Crystal & Symmetry & Method & Result \\
\hline
CrYGe3 & P63/mmc & PET-OMat-S (machine-learned potential) & unit-cell volume 182.5 Å³; number of formula units Z 2 \\
hexagonal close-packed tantalum & - & AM05 & unit cell volume 36.13 Å³; number of atoms in the cell 2 \\
monoclinic cobalt monogermanide & C2/m & r2SCAN & cell volume (16 atoms) 207.5 Å³; volume per atom 12.97 Å³ \\
Pt2TiMgSr & I-4m2 & MACE-MPA-0 (machine-learned potential) & cell volume 216.4 Å³; number of formula units Z 2; volume per atom 21.64 Å³ \\
YFe(BO3)2 & P-31c & r2SCAN+U & unit cell volume (Z = 2) 208.4 Å³ \\
barium disilicate & Pnma & PBE+D3 & unit cell volume 483.2 Å³; number of formula units Z 4; volume per atom 15.10 Å³ \\
D03 GaFe3 & Fm-3m & OFR2 & volume of the unit cell (Z = 4) 185.0 Å³ \\
aluminum arsenide & - & r2SCAN+D3 & volume of the unit cell (Z = 4) 180.6 Å³ \\
NbTaGe2 & R-3m & MACE-MPA-0 (machine-learned potential) & conventional cell volume (hexagonal axes) 214.3 Å³; number of formula units Z 3; volume per atom 17.86 Å³ \\
PbHgCa2 & Fm-3m & r2SCAN-L & conventional cell volume (Z = 4) 457.1 Å³ \\
AlWNbTi & P4mm & r2SCAN & volume of the unit cell (4 atoms) 65.86 Å³; volume per atom 16.47 Å³ \\
silicon diselenide & Pa-3 & rev-vdW-DF2 & unit cell volume (Z = 4) 238.2 Å³ \\